{"compound": "Ca2AsI", "space_group": "R-3m", "method": "PBEsol", "lowest optical phonon at the zone centre (negative if imaginary) [cm⁻¹]": 62.11, "mean electronic relative permittivity": 6.572, "mean lattice thermal conductivity at 300 K [W/(m K)]": 1.932, "lattice thermal conductivity across the c axis at 300 K [W/(m K)]": 2.242, "lattice thermal conductivity along the c axis at 300 K [W/(m K)]": 1.313, "mean lattice thermal conductivity at 300 K with a single isotope of each element [W/(m K)]": 1.939}
{"compound": "D022 niobium trialuminide", "space_group": "I4/mmm, no. 139", "system": "+2% strain along [110], no Poisson relaxation", "method": "PBEsol", "lowest optical phonon at the zone centre (negative if imaginary) [cm⁻¹]": 169.9}
{"compound": "MoNi", "space_group": "P4/mmm", "method": "SevenNet-0 (machine-learned potential)", "remark": "doubtful: it relaxed to a cell whose proportions differ from the given one's by over 8%", "lowest optical phonon at the zone centre (negative if imaginary) [cm⁻¹]": 150.1}
{"compound": "PtAl4 intermetallic", "space_group": "I4/mmm, no. 139", "method": "PET-OMAD-S (machine-learned potential)", "lowest optical phonon at the zone centre (negative if imaginary) [cm⁻¹]": 74.87}
{"compound": "ZrVC2", "space_group": "P4/mmm", "method": "r2SCAN", "lowest optical phonon at the zone centre (negative if imaginary) [cm⁻¹]": -78.57}
{"compound": "ZnHgSeTe", "space_group": "R3m, no. 160", "method": "PET-OMAD-S (machine-learned potential)", "lowest optical phonon at the zone centre (negative if imaginary) [cm⁻¹]": 27.67}
{"compound": "AlBP2", "space_group": "R3m, no. 160", "system": "-0.8% [0001] uniaxial strain", "method": "PET-MAD-S 1.6 (machine-learned potential)", "lowest optical phonon at the zone centre (negative if imaginary) [cm⁻¹]": 141.4}
{"compound": "Ge3SSe2", "space_group": "I4/mmm", "method": "PET-OMat-S (machine-learned potential)", "lowest optical phonon at the zone centre (negative if imaginary) [cm⁻¹]": -128.1}
{"compound": "CuNiAl2 intermetallic", "space_group": "Fm-3m, no. 225", "method": "LDA", "lowest optical phonon at the zone centre (negative if imaginary) [cm⁻¹]": 145.0}
{"compound": "In2GaAlSb4 (indium gallium aluminum antimonide)", "space_group": "P-42m, no. 111", "method": "AM05", "lowest optical phonon at the zone centre (negative if imaginary) [cm⁻¹]": 41.71}
{"compound": "CdCl2", "space_group": "R-3m", "system": "at 6 GPa", "method": "PBE+D3(BJ)", "lowest optical phonon at the zone centre (negative if imaginary) [cm⁻¹]": 157.6, "lattice thermal conductivity across the c axis at 300 K [W/(m K)]": 4.232}
{"compound": "2H-stannic sulfide", "system": "external pressure of 3 GPa", "method": "PBE+D3(BJ)", "lowest optical phonon at the zone centre (negative if imaginary) [cm⁻¹]": 211.7}
{"compound": "WNbMo2 intermetallic", "space_group": "Fm-3m, no. 225", "method": "MACE-MPA-0 (machine-learned potential)", "lowest optical phonon at the zone centre (negative if imaginary) [cm⁻¹]": 174.2}
{"compound": "Na", "space_group": "P63/mmc", "method": "LDA", "lowest optical phonon at the zone centre (negative if imaginary) [cm⁻¹]": 55.22}
{"compound": "WTaAl2 intermetallic", "space_group": "P4/mmm, no. 123", "system": "lattice parameters set to TiTaAl2 values", "method": "PET-OMAD-S (machine-learned potential)", "lowest optical phonon at the zone centre (negative if imaginary) [cm⁻¹]": 79.23}
{"compound": "TaNbSi4 (tantalum niobium silicide)", "space_group": "P4/mmm, no. 123", "method": "PBEsol", "lowest optical phonon at the zone centre (negative if imaginary) [cm⁻¹]": 156.9, "resistivity from phonons at 300 K (in the basal plane) [μΩ cm]": 9.956, "resistivity from phonons at 300 K (along c) [μΩ cm]": 12.68, "electron-phonon coupling constant λ": 0.283, "electrons' mean free path at 300 K [nm]": 12.38}